DFT results

SnSi2O6 (C222), P2 order with 67% unlike pairs
functional: SevenNet-0 (machine-learned potential)
remark: doubtful: a label or description may not fit the structure that was computed
energy relative to the C222 order with 67% unlike pairs: 17.35 meV/atom

KCuP2Se5 (P21/c)
functional: r²SCAN+rVV10
electron mass (along b): 0.96 m_e
electron mass (at 5° from c): 1.5 m_e
electron mass (at 5° from the normal to the bc plane): 7.8 m_e

CoZn13 (C2/m)
functional: r²SCAN
elastic constant (C11): 175 GPa
elastic constant (C12): 92.2 GPa
elastic constant (C13): 66.3 GPa
elastic constant (C22): 123 GPa
elastic constant (C23): 79.0 GPa
elastic constant (C33): 163 GPa

Ni8RhPt2 (C2/m)
functional: r²SCAN
energy of formation: 0.0 eV per atom

LiAuSi2 (P-6m2)
functional: GGA-PBEsol
remark: doubtful: the cell is unstable against strain in DFT
elastic constant C11: 6.13 GPa
elastic constant C12: 8.65 GPa
elastic constant C13: 1.50 GPa
elastic constant C33: 306.4 GPa
elastic constant C44: -8.40 GPa

Mg2TaN3 (C2/m), W on Ta's site
functional: r²SCAN with HSE06 band edges
remark: further charges may be stable
transition level above valence band (+1/0): 1.80 eV

CaB2C2 (I4/mcm)
functional: r²SCAN+rVV10
net moment: 0.0 μB per atom

AgSn2As3 (Cc), electrons
functional: HSE06 + spin-orbit coupling
highest power factor over relaxation time (with a coefficient of at least 100 microvolt per K, 300 K): 1.8 ×10¹⁰ W/(m K² s)
highest power factor over relaxation time (with a coefficient of at least 100 microvolt per K, 600 K): 17 ×10¹⁰ W/(m K² s)
highest power factor over relaxation time (with a coefficient of at least 100 microvolt per K, 900 K): 42 ×10¹⁰ W/(m K² s)